PBEsol predicts that ScZrN2 (P4/mmm) (-1% uniaxial strain along [110]) has a minimum optical phonon frequency ω_min at the Γ point (imaginary modes negative) of 244.1 cm^-1.

r²SCAN+rVV10 gives Fr2LiYBr6 (Fm-3m, #225) an electron density-of-states effective mass of 4.1 m_e, a NC (300 K) of 2.1e+20 cm^-3, an energy difference between the first and second conduction bands of 0.00 eV, a mh of 1.7 m_e, a DOS effective mass m*_DOS (holes) of 6.8 m_e and an effective density of states at the valence band edge at 300 K of 4.4e+20 cm^-3.

revTPSS predicts that ZrTiGeSi3 (C2, #5) (+2.4% axial strain in the [001] direction) has a DOS within ~0.2 eV of EF of 0.369 states/eV per atom.

LDA gives the (001) surface of TiTa (P4/nmm) (6.4 Å film) (remark: doubtful: it includes the strain energy of another functional's geometry) a γ_surf of 1.8 J/m^2.

r²SCAN+rVV10 predicts that Rb3SmDy2Se6 (C2/m) (remark: 4f levels left out) has an energy above the convex hull of 1 meV per atom and a mass density of 5.48 g cm⁻³.

PBEsol gives a (110)-oriented tetragonal rutile VO2 surface (12.8 Å slab) a γ_surf of 0.4 J/m^2.

HSEsol gives V2IrTe6 (C2/m, #12) a calculated band gap of 0.0 eV.

r²SCAN+rVV10 gives hexagonal VB2(10-11) deposited on rhombohedral Bi2Te2S(0001) (remark: this method failed a lab check: work of separation) a work of interfacial separation of 0.53 J/m^2.

r²SCAN+SOC predicts that valence-band holes in CuCd2InS4 (I-42m, #121) (remark: The undoped crystal's own electrons and holes change the coefficient by 10 μV/K or more up to 10¹⁸ per cm³ at 600 K and up to 10¹⁹ at 900 K, and the second set's often at heavier doping and lower temperature too. Those values, of which some even have their sign reversed, hang on the gap, and on giving electrons and holes the same relaxation time. r2SCAN usually makes a gap too narrow. HSE06 gives these bands a gap of 1.47 eV) has a maximum PF/τ at 300 K of 16 ×10¹⁰ W/(m K² s), a maximum PF/τ at 600 K of 38 ×10¹⁰ W/(m K² s) and a maximum PF/τ at 900 K of 48 ×10¹⁰ W/(m K² s).

HSE06+SOC predicts that Zr3Pt4Sb4 (I-42m, #121) has an undoped electrical conductivity over relaxation time at 600 K of 1.4e-05 ×10¹⁸ per Ω m s and an undoped electrical conductivity over relaxation time at 900 K of 0.0023 ×10¹⁸ per Ω m s.

r2SCAN gives Mg2Nb2O7 (C2/m, #12) an electronic dielectric constant of 3.51, a refractive index (RI) of 1.87, an optical anisotropy Δn of 0.128, a sub-bandgap reflectance of 0.093, an electronic polarizability of 16.2 Å³ per formula unit and a frequency of the highest polar LO mode of 1011 cm^-1.

r2SCAN predicts that Cs3Rb3ZnHg2Te3 (Imm2, #44) has an enthalpy of formation of -0.8 eV per atom.

r2SCAN gives Ni3Pd2Ga8 (Cmmm) a λ at the reflectance dip of 480 nm and a minimum reflectance of the dip of 48 %.

LDA predicts that a neutral Cu-on-Si antisite in Cu2SiSe4 (I-42m) (35-atom cell) has a DOS within ~0.4 eV of EF of 0.705 states/eV per atom.

r2SCAN predicts that Ag2ZnSnS4 (I-4) has a minimum optical phonon frequency ω_min at the Γ point (imaginary modes negative) of 32.25 cm^-1.

HSE06 gives zirconium at the lanthanum position in a-Al20La20O60 (mean value for the sites sampled) (remark: this method failed its lab check; a learned potential made the glass) a transition level ε(1+/0) measured from the VBM of 4.48 eV, a transition level ε(1+/0) measured down from the CBM of 0.79 eV, a transition level ε(0/1-) measured from the VBM of 4.78 eV, a transition level ε(0/1-) measured down from the CBM of 0.49 eV, a transition level ε(1+/1-) measured from the VBM of 4.63 eV and a transition level ε(1+/1-) measured down from the CBM of 0.64 eV.

r²SCAN+rVV10 predicts that SrAu2SiS4 (I222) has an effective mass of electrons of 0.31 m_e.

LDA gives TiCrNiAl (F-43m, #216) (uniaxial [001] strain of +2.4%, laterally clamped) a DOS within ~0.2 eV of EF of 1.745 states/eV per atom, a mean magnitude of the group velocity on the Fermi surface of 1.547 10⁵ m/s, a spin polarisation of the electronic states near the Fermi level of -49.94 % and a largest atomic spin magnetic moment of 2.704 μB.

r²SCAN+rVV10 with HSE06 band edges predicts that C2/c Y2MoO6(100) on P4/nmm SrTiN2(001) has a hole barrier from Y2MoO6 into SrTiN2 of -2.46 eV and an electron barrier from SrTiN2 into Y2MoO6 of -1.05 eV.

r2SCAN predicts that LaNi4Zn8 (I4/mmm) has a spectral reflectance R(λ) at 450 nm of 55 %, a spectral reflectance R(λ) at 550 nm of 56 %, a spectral reflectance R(λ) at 633 nm of 56 % and a spectral reflectance R(λ) at 650 nm of 56 %.

r2SCAN predicts that the CdZnTe2(110)/TiAl interface has an interface energy E_int of 0.72 J/m^2.

PET-OMat-S (machine-learned potential) gives SrGa2Si2 (P-3m1, #164) an enthalpy of formation of -0.2 eV per atom.

r²SCAN with HSE06 band edges predicts that chromium at the gallium position in ordered GaSb0.125As0.875 (F-43m, #216) (Wyckoff site 16e at 0.13, 0.13, 0.13, growth conditions giving the lowest defect formation energy) has a formation energy ΔEf with the Fermi level at the center of the bandgap of 1.19 eV.

r2SCAN predicts that DyPt2Si (Pnma, #62) has a Pt–Si nearest-neighbor distance of 2.47 Å and a Dy–Si nearest-neighbor distance of 2.96 Å.